Computed values

titanium monoselenide (P63/mmc), uniaxial strain ε = +0.5% along [0001] by DFT (PBEsol) => lowest optical phonon frequency at Γ (imaginary shown as negative) 174.1 cm^-1
Heusler GdPd2In, +2% (001) biaxial strain by BEEF-vdW => lowest optical phonon frequency at Γ (imaginary shown as negative) 66.06 cm^-1
InGaBP3 (Cm) by PET-MAD-S 1.6 (machine-learned potential) => lowest optical phonon frequency at Γ (imaginary shown as negative) 90.64 cm^-1, isotropic average of the lattice thermal conductivity tensor at 300 K 26.38 W/(m K), Tr(κ_L)/3 at 300 K with zero isotopic mass variance 26.90 W/(m K)
LiYS2 (I41/amd) by DFT-LDA => lowest optical phonon frequency at Γ (imaginary shown as negative) 107.7 cm^-1